Simulation summary

According to B3LYP, AgAu<sub>31</sub>S<sub>16</sub> [R-3m] has a computed band gap of 3.17 eV.
At the DFT (r2SCAN) level, La2Ir2Al [Cmce] shows a magnitude of e²qQ/h at the Al site of 14.9 MHz and a highest zero-field quadrupole resonance frequency of the Al nuclei of 4.27 MHz.
According to DFT (r2SCAN), AgSe<sub>3</sub>SrY [Cmcm] has a formation energy from the elements of -1.75 eV/atom.
According to DFT (r2SCAN), InNi<sub>2</sub>Sc<sub>2</sub> [Cmmm] has a shortest Ni–Ni bond length of 2.39 Å, a Sc–Ni nearest-neighbor distance of 2.63 Å and a Ni–In nearest-neighbor distance of 2.71 Å.
At the DFT (r2SCAN) level, FeNi [C2/m] shows a DOS at E<sub>F</sub> of 0.62 per eV per atom.
According to r2SCAN with HSE06 band edges, Li on Hg's site in Mg3HgS4 [Pmn21] has a FWHM at 300 K of the luminescence from electron capture by a centre of charge 0 of 0.53 eV.
According to PBEsol+DMFT, IrMn<sub>3</sub>RhTe<sub>8</sub> [Cm] (at p = 4 GPa) has a max. long-lived d moment (PM state) of 3.240 μ_B and a largest instantaneous d-shell magnetic moment of 3.426 μ_B.
At the hybrid DFT (HSE06) level, Mg incorporated on the In sublattice (Mg<sub>In</sub>) in InO<sub>6</sub>Y<sub>3</sub> [R-3] (site 3a: 0 0 0) shows a (-1/+1) thermodynamic transition level above the valence band edge of 0.75 eV and a (-1/+1) thermodynamic transition level below the conduction band edge of 4.45 eV.
At the DFT (r2SCAN) level, AlCu<sub>3</sub>Sr<sub>4</sub> [Pmm2] shows a L* of 82, a CIE a* of -3, a CIELAB b* of 10 and a C* (CIELAB color) of 11.
According to r2SCAN + spin-orbit coupling, CdCl<sub>6</sub>RbV [C2] has a magneto-crystalline anisotropy energy density K<sub>MCA</sub> of 0.0008 MJ/m³ and an E<sub>MAE</sub> of 0.0013 meV per magnetic atom.
At the DFT (r2SCAN) level, Cu<sub>2</sub>NaP<sub>2</sub>Y [P-3m1] shows an electric field gradient V<sub>zz</sub> at Cu of 9.61 ×10²¹ V/m², a copper electric field gradient (EFG) asymmetry parameter of 0.00, a magnitude of e²qQ/h at the Cu site of 51.1 MHz, a highest zero-field quadrupole resonance frequency of the Cu nuclei of 25.6 MHz, an electric field gradient V<sub>zz</sub> at P of -0.93 ×10²¹ V/m² and a phosphorus electric field gradient (EFG) asymmetry parameter of 0.00.
At the DFT (r2SCAN) level, a (010) slab of La<sub>2</sub>MgO<sub>6</sub>Pt [P2<sub>1</sub>/c] (outermost layer 2 O, subsurface La) shows an out-of-plane displacement of outer oxygen atoms (positive away from the slab centre) of -0.24 Å.
According to r2SCAN + spin-orbit coupling, n-type carriers in anatase hafnium dioxide has a thermoelectric power at 600 K and a carrier density of 1e+18 cm⁻³ of -550 μV/K, a thermoelectric power at 600 K and a carrier density of 1e+19 cm⁻³ of -353 μV/K, a thermoelectric power at 600 K and a carrier density of 1e+20 cm⁻³ of -168 μV/K and a thermoelectric power at 600 K and a carrier density of 1e+21 cm⁻³ of -47 μV/K.
At the hybrid DFT (HSE06) level, Cl<sub>5</sub>FeTl<sub>3</sub> [I422] shows a computed band gap of 3.36 eV.
At the HSE06 + spin-orbit coupling level, the Ga<sub>0.5</sub>In<sub>0.5</sub>P/In<sub>0.375</sub>Ga<sub>0.625</sub>As<sub>0.3125</sub>P<sub>0.6875</sub> interface grown on GaAs(001) shows an E<sub>c</sub>(In0.375Ga0.625As0.3125P0.6875) - E<sub>c</sub>(Ga0.5In0.5P) of -0.127 eV, an E<sub>v</sub>(Ga0.5In0.5P) - E<sub>v</sub>(In0.375Ga0.625As0.3125P0.6875) of -0.202 eV, a computed band gap of Ga0.5In0.5P of 1.940 eV and a computed band gap of In<sub>0.375</sub>Ga<sub>0.625</sub>As<sub>0.3125</sub>P<sub>0.6875</sub> of 1.611 eV.
At the DFT (r2SCAN) level, a (113) slab of Fe<sub>3</sub>Ni [Cmmm] shows a surface energy γ of 2.51 J m⁻².
According to revTPSS, Sn2Ge3Te5 [Immm] (remark: doubtful: it includes the strain energy of another functional's geometry) has a formation energy from the elements of -0.17 eV/atom.
According to r2SCAN+rVV10 with HSE06 band edges, Fm-3m K2O(111) on Fm-3m Li2Te(111) has an E<sub>v</sub>(K<sub>2</sub>O) - E<sub>v</sub>(Li<sub>2</sub>Te) of -0.862 eV and an E<sub>c</sub>(K<sub>2</sub>O) - E<sub>c</sub>(Li<sub>2</sub>Te) of -0.567 eV.
At the r2SCAN+rVV10 level, Br<sub>6</sub>HfInTl [P-31c] shows an E<sub>hull</sub> of 67 meV per atom, a cohesive energy per atom of 3.52 eV/atom, a density of 5.04 g cm⁻³ and a formation energy E<sub>f</sub> calculated with spin–orbit coupling (SOC) of -1.211 eV/atom.
At the DFT (r2SCAN) level, GeLa<sub>2</sub> [Pnma] shows a Ge 4p orbital occupancy per atom of 2.9 and an occupied Ge 4p band center relative to the Fermi level of -1.56 eV.
At the DFT (r2SCAN) level, AgPdSi<sub>2</sub>Y [I-4m2] (remark: metallic, and in good metals electrons carry most of the heat) shows a bulk-to-shear modulus ratio of 2.09, a v<sub>l</sub> of 5.51 km s⁻¹, a transverse sound velocity of 2.98 km s⁻¹, a mean acoustic wave velocity of 3.32 km s⁻¹, a T<sub>D</sub> of 380 K and a minimum lattice thermal conductivity κ<sub>min</sub> of 0.94 W/m-K.
At the DFT (r2SCAN) level, PdAu2F8 [P21/c] shows a mean Pd on-site force constant of 213 N/m, a mean Au on-site force constant of 542 N/m and a mean F on-site force constant of 146 N/m.
According to HSE06+D3, Cu2ZnSiSe4 [Pmn21] has a computed minimum direct band gap of 1.86 eV, a density of 5.42 g cm⁻³ and an energy relative to the most stable decomposition products of -13 meV per atom. Experiment gives it a smallest direct gap of 2.35 eV (wurtz-stannite, 300 K) and a density of 5.25 g/cm³.
At the hybrid DFT (HSE06) level, CCrNa<sub>3</sub>O<sub>7</sub>P [P2<sub>1</sub>/m] shows a highest Cr on-site moment magnitude within atom-centered spheres of 3.15 μ_B.